AgCOBr in No. 31 by PET-OMAD-S+D3(BJ) (machine-learned potential) → average volume per atom 21 A^3/atom
ZnSe(110) with a FeCo(110) overlayer by r²SCAN+rVV10 with HSE06 band edges (remark: this method failed a lab check: a barrier's change between two metals on one substrate) → n-type Schottky barrier height 0.356 eV, p-type Schottky barrier height 1.99 eV
Cs₃US₄ in No. 13 by r²SCAN+rVV10 → E_hull 0.0 meV atom⁻¹, cohesive energy of the solid 4.19 eV per atom, ρ_calc 4.59 g/cm^3, DFT+SOC formation energy -1.618 eV per atom
Co₄PdSe₈ in No. 119, V_Co⁰, 26-atom cell by HSE06 hybrid DFT → DOS within ~0.4 eV of E_F 0.330 states/eV per atom
InSbS₃ in No. 62 by r²SCAN+rVV10 → theoretical minimum direct energy gap 1.82 eV
SrIrSi in P213 by r2SCAN meta-GGA → EFG tensor eigenvalue V_zz for Sr -1.44 ×10²¹ V/m², Sr quadrupolar asymmetry parameter η_Q 0.00, unsigned quadrupole coupling constant (QCC) of Sr 10.6 MHz, Sr NQR frequency ν_NQR (highest line) 1.77 MHz, EFG tensor eigenvalue V_zz for Si 5.16 ×10²¹ V/m², Si quadrupolar asymmetry parameter η_Q 0.00
Rb₂Al₂O(AsO₄)₂ in No. 2 by r2SCAN meta-GGA → ⟨V_Bader⟩(Rb) 27.8 Å3, ⟨V_Bader⟩(Al) 3.5 Å3, ⟨V_Bader⟩(As) 7.8 Å3, ⟨V_Bader⟩(O) 18.5 Å3
ErNi₄Cd in No. 216 by r2SCAN meta-GGA → perceptual lightness L* 82, CIELAB red-green coordinate a* 0.00, CIELAB b* 14, metric chroma C*_ab 14